At the DFT (r2SCAN) level, magnesium orthoarsenate [Cmce] shows an energy above hull of 6 meV/atom, a cohesive energy of 4.81 eV/atom and a density of 4.18 g/cm³.
At the DFT (r2SCAN) level, F4Fr3Rb [Cmmm] shows an energy above hull of 14 meV/atom, a density of 6.25 g/cm³ and a formation energy with spin-orbit coupling of -2.778 eV/atom.
At the DFT (r2SCAN) level, CsMn4As3 [P4/mmm] shows an energy above hull of 0.0 meV/atom, a cohesive energy of 3.36 eV/atom and a density of 5.04 g/cm³.
According to DFT (r2SCAN), BiF7Sr [P21/m] has an energy above hull of 0.0 meV/atom, a cohesive energy of 3.93 eV/atom, a density of 5.77 g/cm³ and a formation energy with spin-orbit coupling of -2.736 eV/atom.